Computed values

At the r2SCAN level, Cu2PtAl [#216] shows a states at Fermi level with spin-orbit coupling of 0.31 per eV per atom and a cohesive energy with spin-orbit coupling of 4.61 eV/atom.